Computed values

Task: estimate the r2SCAN+rVV10 shifted to the HSE06 gap result for C7H13NO2 (P-1).
Answer: refractive index at long wavelengths 1.61, electronic permittivity 2.61, refractive index at 589 nm 1.63, birefringence at long wavelengths 0.089, birefringence at 589 nm 0.095 and Abbe number 68

Q: What does r2SCAN+U shifted to the HSE06 gap give for Ba4 Co1 O12 Re2 (R-3m)?
A: The refractive index at long wavelengths is 2.32, the electronic permittivity is 5.40, the refractive index at 589 nm is 2.48, the birefringence at long wavelengths is 0.032, the birefringence at 589 nm is 0.033 and the onset of direct absorption at 1 per μm is 2.85 eV.

Task: estimate the r2SCAN shifted to the HSE06 gap result for Cu1 N1 O3 (R-3c).
Answer: refractive index at long wavelengths 2.68, electronic permittivity 7.17, refractive index at 589 nm 3.81, birefringence at long wavelengths 0.864, birefringence at 589 nm 1.531 and onset of direct absorption at 1 per μm 1.66 eV

Q: What does r2SCAN+rVV10 shifted to the HSE06 gap give for Al1 Ca2 In1 Se5 (Cmc2_1)?
A: The refractive index at long wavelengths is 2.60, the electronic permittivity is 6.76, the refractive index at 589 nm is 2.86, the birefringence at long wavelengths is 0.040, the birefringence at 589 nm is 0.082 and the onset of direct absorption at 1 per μm is 2.35 eV.

Q: What does r2SCAN shifted to the HSE06 gap + spin-orbit coupling give for Bi1 Ca2 Li2 Sb1 (P-6m2)?
A: The refractive index at long wavelengths is 3.14, the electronic permittivity is 9.83, the refractive index at 589 nm is 3.86, the birefringence at long wavelengths is 0.235, the birefringence at 589 nm is 0.247 and the onset of direct absorption at 1 per μm is 1.35 eV.

Task: estimate the r2SCAN shifted to the HSE06 gap result for O4 Sb1 Ta1 (Cmc2_1).
Answer: refractive index at long wavelengths 2.20, electronic permittivity 4.84, refractive index at 589 nm 2.27, birefringence at long wavelengths 0.025, birefringence at 589 nm 0.034 and Abbe number 23
In experiments on O4 Sb1 Ta1 (stibiotantalite, Pna21), the refractive index is 2.46 (single crystal, at 589 nm, greatest principal value) and the size of the birefringence is 0.08 (single crystal, at 589 nm).

Q: What does r2SCAN+rVV10 shifted to the HSE06 gap give for Ag2 Br2 Se1 Zn1 (Cmc2_1)?
A: The refractive index at long wavelengths is 2.17, the electronic permittivity is 4.70, the refractive index at 589 nm is 2.29, the birefringence at long wavelengths is 0.084, the birefringence at 589 nm is 0.109 and the onset of direct absorption at 1 per μm is 2.51 eV.

Q: What does r2SCAN+U shifted to the HSE06 gap give for NiSb2F8 (C2/c)?
A: The refractive index at long wavelengths is 1.56, the electronic permittivity is 2.43, the refractive index at 589 nm is 1.58, the birefringence at long wavelengths is 0.026, the birefringence at 589 nm is 0.029 and the Abbe number is 41.

Task: estimate the r2SCAN+rVV10 shifted to the HSE06 gap result for C12H16N2O6S2 (P21/c).
Answer: refractive index at long wavelengths 1.72, electronic permittivity 2.97, refractive index at 589 nm 1.77, birefringence at long wavelengths 0.221, birefringence at 589 nm 0.263 and Abbe number 18

Q: What does r2SCAN+rVV10 shifted to the HSE06 gap give for Na2MgSnSe4 (C2)?
A: The refractive index at long wavelengths is 2.34, the electronic permittivity is 5.47, the refractive index at 589 nm is 2.55, the birefringence at long wavelengths is 0.188, the birefringence at 589 nm is 0.209 and the onset of direct absorption at 1 per μm is 2.45 eV.

Task: estimate the r2SCAN shifted to the HSE06 gap result for Ca2Ta2O7 (Cmcm).
Answer: refractive index at long wavelengths 1.99, electronic permittivity 3.96, refractive index at 589 nm 2.03, birefringence at long wavelengths 0.032, birefringence at 589 nm 0.035 and Abbe number 33

Q: What does r2SCAN+rVV10 shifted to the HSE06 gap give for Br1 Cl5 Rb6 (C2/m)?
A: The refractive index at long wavelengths is 1.56, the electronic permittivity is 2.42, the refractive index at 589 nm is 1.57, the birefringence at long wavelengths is 0.000, the birefringence at 589 nm is 0.000 and the Abbe number is 48.

Task: estimate the r2SCAN shifted to the HSE06 gap result for Ga2 O5 Ti1 (P2_1).
Answer: refractive index at long wavelengths 2.00, electronic permittivity 3.99, refractive index at 589 nm 2.04, birefringence at long wavelengths 0.034, birefringence at 589 nm 0.037 and Abbe number 32

Task: estimate the r2SCAN+U shifted to the HSE06 gap result for Ca1 Co1 O5 Po1 (C2/c).
Answer: refractive index at long wavelengths 2.37, electronic permittivity 5.63, refractive index at 589 nm 2.59, birefringence at long wavelengths 0.242, birefringence at 589 nm 0.713 and onset of direct absorption at 1 per μm 1.34 eV

Q: What does r2SCAN+rVV10 shifted to the HSE06 gap give for Ca1 K2 Sn1 Te4 (I-42m)?
A: The refractive index at long wavelengths is 2.54, the electronic permittivity is 6.44, the refractive index at 589 nm is 2.91, the birefringence at long wavelengths is 0.131, the birefringence at 589 nm is 0.178 and the onset of direct absorption at 1 per μm is 2.40 eV.

Q: What does r2SCAN+rVV10 shifted to the HSE06 gap give for Mn1 Te3 Th1 (Cmcm)?
A: The refractive index at long wavelengths is 3.43, the electronic permittivity is 11.8, the refractive index at 589 nm is 4.42, the birefringence at long wavelengths is 0.088, the birefringence at 589 nm is 0.051 and the onset of direct absorption at 1 per μm is 1.55 eV.

Q: What does r2SCAN+rVV10 shifted to the HSE06 gap give for C12H12HoNaO12 (C222_1)?
A: The refractive index at long wavelengths is 1.68, the electronic permittivity is 2.83, the refractive index at 589 nm is 1.72, the birefringence at long wavelengths is 0.205, the birefringence at 589 nm is 0.243 and the Abbe number is 26.

Task: estimate the r2SCAN+rVV10 shifted to the HSE06 gap result for Li4 Pm1 Tb3 Te8 (R-3m).
Answer: refractive index at long wavelengths 2.79, electronic permittivity 7.81, refractive index at 589 nm 3.23, birefringence at long wavelengths 0.133, birefringence at 589 nm 0.271 and onset of direct absorption at 1 per μm 2.69 eV

Task: estimate the r2SCAN shifted to the HSE06 gap result for K3 O8 Pb1 Rh3 (R-3m).
Answer: refractive index at long wavelengths 2.37, electronic permittivity 5.62, refractive index at 589 nm 2.60, birefringence at long wavelengths 0.497, birefringence at 589 nm 0.719 and onset of direct absorption at 1 per μm 2.82 eV

Q: What does r2SCAN+U+rVV10 shifted to the HSE06 gap give for CsZn2CrBr8 (R-3)?
A: The refractive index at long wavelengths is 2.00, the electronic permittivity is 4.00, the refractive index at 589 nm is 2.12, the birefringence at long wavelengths is 0.003, the birefringence at 589 nm is 0.032 and the onset of direct absorption at 1 per μm is 2.43 eV.

Q: What does r2SCAN shifted to the HSE06 gap + spin-orbit coupling give for Al3 Bi5 Cl12 (R-3c)?
A: The refractive index at long wavelengths is 2.22, the electronic permittivity is 4.92, the refractive index at 589 nm is 2.50, the birefringence at long wavelengths is 0.178, the birefringence at 589 nm is 0.284 and the onset of direct absorption at 1 per μm is 2.02 eV.

Q: What does r2SCAN+rVV10 shifted to the HSE06 gap give for C8H4O6U (C2/c)?
A: The refractive index at long wavelengths is 1.85, the electronic permittivity is 3.41, the refractive index at 589 nm is 1.90, the birefringence at long wavelengths is 0.315, the birefringence at 589 nm is 0.364 and the Abbe number is 20.

Task: estimate the r2SCAN+U shifted to the HSE06 gap result for AcCrTeO6 (P312).
Answer: refractive index at long wavelengths 1.91, electronic permittivity 3.64, refractive index at 589 nm 1.94, birefringence at long wavelengths 0.050, birefringence at 589 nm 0.057 and Abbe number 41

Task: estimate the r2SCAN shifted to the HSE06 gap result for Cu1 In1 S3 Sr1 (Cmcm).
Answer: refractive index at long wavelengths 2.58, electronic permittivity 6.64, refractive index at 589 nm 2.82, birefringence at long wavelengths 0.060, birefringence at 589 nm 0.100 and onset of direct absorption at 1 per μm 1.75 eV

Task: estimate the r2SCAN shifted to the HSE06 gap result for Cr2 Na2 S6 Ti1 (C2/m).
Answer: refractive index at long wavelengths 2.78, electronic permittivity 7.72, refractive index at 589 nm 3.99, birefringence at long wavelengths 0.528, birefringence at 589 nm 2.181 and onset of direct absorption at 1 per μm 1.94 eV

Q: What does r2SCAN+rVV10 shifted to the HSE06 gap give for K2 S7 Sb4 (C2/c)?
A: The refractive index at long wavelengths is 2.65, the electronic permittivity is 7.03, the refractive index at 589 nm is 2.94, the birefringence at long wavelengths is 0.363, the birefringence at 589 nm is 0.497 and the onset of direct absorption at 1 per μm is 2.40 eV.

Q: What does r2SCAN shifted to the HSE06 gap give for CsVOF4 (Pnma)?
A: The refractive index at long wavelengths is 1.63, the electronic permittivity is 2.66, the refractive index at 589 nm is 1.65, the birefringence at long wavelengths is 0.081, the birefringence at 589 nm is 0.087 and the Abbe number is 39.

Task: estimate the r2SCAN shifted to the HSE06 gap result for Ac1 Bi1 O8 V2 (I-4m2).
Answer: refractive index at long wavelengths 2.11, electronic permittivity 4.44, refractive index at 589 nm 2.17, birefringence at long wavelengths 0.199, birefringence at 589 nm 0.222 and Abbe number 24

Task: estimate the r2SCAN shifted to the HSE06 gap result for O6 Rb3 Sb1 Sr2 (C2/m).
Answer: refractive index at long wavelengths 1.78, electronic permittivity 3.16, refractive index at 589 nm 1.81, birefringence at long wavelengths 0.021, birefringence at 589 nm 0.022 and Abbe number 36

Task: estimate the r2SCAN shifted to the HSE06 gap result for Na2Ti3O7 (P21/m).
Answer: refractive index at long wavelengths 2.02, electronic permittivity 4.06, refractive index at 589 nm 2.07, birefringence at long wavelengths 0.075, birefringence at 589 nm 0.078 and Abbe number 26

Task: estimate the r2SCAN shifted to the HSE06 gap result for KPO3NH3 (P21/c).
Answer: refractive index at long wavelengths 1.52, electronic permittivity 2.30, refractive index at 589 nm 1.53, birefringence at long wavelengths 0.041, birefringence at 589 nm 0.042 and Abbe number 77

Q: What does r2SCAN shifted to the HSE06 gap give for Tl5SbO5 (Cmc21)?
A: The refractive index at long wavelengths is 2.51, the electronic permittivity is 6.33, the refractive index at 589 nm is 2.80, the birefringence at long wavelengths is 0.043, the birefringence at 589 nm is 0.068 and the onset of direct absorption at 1 per μm is 2.47 eV.